Formula, Symmetry, Method, Volume of the conventional unit cell [Å³], Number of atoms in the cell, Volume per atom [Å³]
HfNi4Hg, F-43m, r²SCAN, 316.4, 24, 13.18